Computed values

- CsRbCd$_{2}$OSe$_{2}$ (P$\bar{1}$): DFT-r2SCAN unit cell volume 402.3 Å³, number of atoms in the cell 14
- SrMgF$_{4}$ (P4/mmm): DFT-PBE unit cell volume 81.18 Å³, number of atoms in the cell 6, volume per atom 13.53 Å³
- HfCrC (P3m1): AM05 unit cell volume (Z = 1) 37.47 Å³, volume per atom 12.49 Å³
- Na$_{5}$Mn$_{4}$O$_{10}$ (P1): r²SCAN+U unit cell volume 199.3 Å³, number of formula units Z 1
- ordered PbS$_{0.5}$Se$_{0.5}$ (R$\bar{3}$m): PET-OMat-S (machine-learned potential) unit cell volume (hexagonal axes, 12 atoms) 342.2 Å³
- CaYH$_{5}$ (P4/mmm): r²SCANh unit cell volume 71.54 Å³, number of formula units Z 1
- Zr2Nb3Cr (R-3m): PET-OMat-S (machine-learned potential) unit cell volume (hexagonal axes, Z = 3) 343.8 Å³, volume per atom 19.10 Å³
- Si$_{2}$GeC (Cm): DFT-PBEsol unit cell volume 356.1 Å³, number of atoms in the cell 24, volume per atom 14.84 Å³